SevenNet-0 (machine-learned potential) gives CuPd<sub>5</sub>As (P4/mmm, No. 123) a conventional cell volume (Z = 1) of 109.9 Å³.
r2SCAN+SOC gives Sc<sub>2</sub>AuTl (P4/mmm, No. 123) a conventional cell volume (4 atoms) of 84.19 Å³ and a volume per atom of 21.05 Å³.
MACE-MPA-0 (machine-learned potential) gives Sc<sub>5</sub>IrGa<sub>2</sub> (I4/mmm, No. 139) a cell volume (16 atoms) of 308.9 Å³.
GGA-PBEsol gives Ta<sub>2</sub>VMnCo<sub>2</sub> (C2/m, No. 12) a unit-cell volume of 154.8 Å³ and a number of formula units Z of 2.
r²SCAN gives Mg3Ta6O11 (P-3m1) a volume of the conventional unit cell of 236.2 Å³ and a number of formula units Z of 1.
HSE06+D3 gives BaSn<sub>5</sub> (P6/mmm, No. 191) a volume of the conventional unit cell of 166.3 Å³ and a number of formula units Z of 1.
GGA-PBEsol predicts that Pd<sub>2</sub>NiSn<sub>4</sub> (C2/m, No. 12) has a unit cell volume of 275.4 Å³ and a number of formula units Z of 2.
PET-OMat-S (machine-learned potential) predicts that HfPdGa (P-6m2, No. 187) has a volume of the unit cell (3 atoms) of 51.63 Å³.
PET-OMat-S (machine-learned potential) gives Ti<sub>2</sub>AlN MAX phase a cell volume of 106.1 Å³ and a number of formula units Z of 2.
r²SCAN predicts that Co4Al (I4/m) has a cell volume of 113.5 Å³, a number of formula units Z of 2 and a volume per atom of 11.35 Å³.
r2SCAN+U predicts that Cr2Nb2O11 (R-3m) has a volume of the unit cell (hexagonal axes) of 663.3 Å³ and a number of formula units Z of 3.
OFR2 gives TaAu (Cmmm) a cell volume V (Z = 2) of 68.24 Å³ and a volume per atom of 17.06 Å³.
PET-MAD-S 1.6 (machine-learned potential) gives Mg<sub>3</sub>Au<sub>2</sub>Zn<sub>4</sub> (C2/m, No. 12) a unit cell volume of 316.9 Å³, a number of atoms in the cell of 18 and a volume per atom of 17.60 Å³.
SevenNet-0 (machine-learned potential) predicts that ordered Ba<sub>0.5</sub>Ca<sub>0.5</sub>TiO<sub>3</sub> (I-42m, No. 121) has a volume of the unit cell of 247.7 Å³, a number of atoms in the cell of 20 and a volume per atom of 12.39 Å³.
rSCAN predicts that K<sub>2</sub>SrCdBi<sub>2</sub> (P-4m2, No. 115) has a volume of the unit cell of 233.9 Å³ and a number of atoms in the cell of 6.
MACE-MPA-0 (machine-learned potential) predicts that Mg<sub>2</sub>Zn<sub>3</sub>Se<sub>5</sub> (R3m, No. 160) has a unit cell volume (hexagonal axes) of 753.4 Å³ and a number of formula units Z of 3.